* triclinic C17H14FeO3 [P-1, #2]: HSE theoretical smallest valence-to-conduction band separation at the same k-point 3.25 eV, theoretical SOC-corrected band gap 3.25 eV
* CuCmS2 [P21/c]: HSE theoretical smallest valence-to-conduction band separation at the same k-point 2.19 eV, theoretical SOC-corrected band gap 2.17 eV
* Cd2SnO4 [Pbam], on the r2SCAN structure: HLE17 theoretical smallest valence-to-conduction band separation at the same k-point 1.58 eV
* monoclinic C7H4BClF3KO [P21/c, #14]: HSE theoretical smallest valence-to-conduction band separation at the same k-point 4.21 eV, theoretical SOC-corrected band gap 4.21 eV
* trigonal K3Ag2PdF9 [P-3m1, #164]: HSE theoretical smallest valence-to-conduction band separation at the same k-point 0.50 eV, theoretical SOC-corrected band gap 0.49 eV, theoretical minimum direct band gap with spin-orbit coupling 0.49 eV
* orthorhombic Bi2ZnB2O7 (bismuth zinc oxyborate) [Pba2, #32]: r²SCAN theoretical smallest valence-to-conduction band separation at the same k-point 3.15 eV, theoretical SOC-corrected band gap 2.68 eV; vs experiment: Bi2ZnB2O7 (phase not stated): band gap 3.03 eV
* C5H4CuNS [C2/c]: HSE theoretical smallest valence-to-conduction band separation at the same k-point 2.82 eV, theoretical SOC-corrected band gap 2.78 eV
* rhombohedral Cs3Tl3CdBr8 [R-3m, #166]: HSE theoretical smallest valence-to-conduction band separation at the same k-point 4.12 eV, theoretical SOC-corrected band gap 3.84 eV, theoretical minimum direct band gap with spin-orbit coupling 3.84 eV
* orthorhombic BaCu2O4 [Fmmm, #69]: HSE06+D3 theoretical smallest valence-to-conduction band separation at the same k-point 3.06 eV, theoretical SOC-corrected band gap 2.71 eV, calculated density 5.17 g/cm^3, ΔE vs. competing phases 28 meV atom⁻¹
* orthorhombic RbNH2SO3 [Pbca, #61]: HSE theoretical smallest valence-to-conduction band separation at the same k-point 7.27 eV, theoretical SOC-corrected band gap 7.19 eV
* C16H15FN2O4 [P-1]: HSE theoretical smallest valence-to-conduction band separation at the same k-point 4.18 eV, theoretical SOC-corrected band gap 4.17 eV
* Sr2MnTiO6 [P4/mmm]: HSE theoretical smallest valence-to-conduction band separation at the same k-point 1.72 eV
* monoclinic Cu2TiO4 [P2/m, #10]: r2SCAN+U+rVV10 theoretical smallest valence-to-conduction band separation at the same k-point 1.00 eV
* Ca2MgSi2O7 [P-421m]: revPBE theoretical smallest valence-to-conduction band separation at the same k-point 4.98 eV
* tetragonal Zn2AsI [I-42d, #122]: HSE theoretical smallest valence-to-conduction band separation at the same k-point 2.14 eV, calculated density 4.94 g/cm^3, ΔE vs. competing phases -3 meV atom⁻¹
* Ag3AuF12 [P-1]: HSE theoretical smallest valence-to-conduction band separation at the same k-point 1.26 eV
* monoclinic Cs2Ni3F8 [C2/m, #12]: HSE theoretical smallest valence-to-conduction band separation at the same k-point 6.05 eV
* PtCrHfO6 [P42nm]: HSE theoretical smallest valence-to-conduction band separation at the same k-point 1.57 eV, theoretical SOC-corrected band gap 1.54 eV
* Ca2NbO3N [Cmc21]: HSE theoretical smallest valence-to-conduction band separation at the same k-point 4.46 eV, theoretical SOC-corrected band gap 4.32 eV
* monoclinic GdInBr6 [C2, #5]: HSE theoretical smallest valence-to-conduction band separation at the same k-point 3.70 eV
* tetragonal KAcTiO4 [P4/nmm, #129]: HSE theoretical smallest valence-to-conduction band separation at the same k-point 4.23 eV, theoretical SOC-corrected band gap 4.02 eV, theoretical minimum direct band gap with spin-orbit coupling 4.06 eV
* KWF6 [P-1]: HSE theoretical smallest valence-to-conduction band separation at the same k-point 2.09 eV
* monoclinic AgFeMo2O8 [C2/c, #15]: r2SCAN+U theoretical smallest valence-to-conduction band separation at the same k-point 1.84 eV
* orthorhombic Ba2MnTe3 [Pnma, #62]: HSE theoretical smallest valence-to-conduction band separation at the same k-point 2.03 eV, theoretical SOC-corrected band gap 1.90 eV